Simulation summary

Task: estimate the DFT-r2SCAN result for As2O3 (Pc).
Answer: ε∞ (r2SCAN) 3.62

Q: What does linear response in PBEsol give for KNa (P63/mmc)?
A: The dimensionless e-ph coupling constant is 0.22.